Simulation summary

## monoclinic MgCo2Mn4O12 (C2, no. 5)
r²SCAN+U+rVV10 results
Co 3d orbital occupancy per atom: 7.2
DOS-weighted average of E − E_VBM over occupied Co 3d states: -2.15 eV
Mn 3d orbital occupancy per atom: 4.8
DOS-weighted average of E − E_VBM over occupied Mn 3d states: -4.15 eV
O 2p orbital occupancy per atom: 4.9
DOS-weighted average of E − E_VBM over occupied O 2p states: -3.34 eV

## Ba5Mg (Cmmm)
r²SCAN results
principal component of the electric field gradient at the magnesium site: 1.02 ×10²¹ V/m²
EFG asymmetry parameter η at the Mg site: 0.09
magnitude of e²qQ/h at the Mg site: 4.92 MHz
highest Mg NQR frequency: 1.47 MHz